First-principles data

NaMgPO4 [I-4] by r2SCAN, of the electrons alone, at long wavelengths => birefringence Δn 0.012, refractive index 1.492
Ca(SCN)Cl [Pnma] by r2SCAN, of the electrons alone, at long wavelengths => birefringence Δn 0.340, refractive index 1.866
Cs2TiW3O12 [R-3m] by HSE06, of the electrons alone, at long wavelengths => birefringence Δn 0.006, refractive index 2.208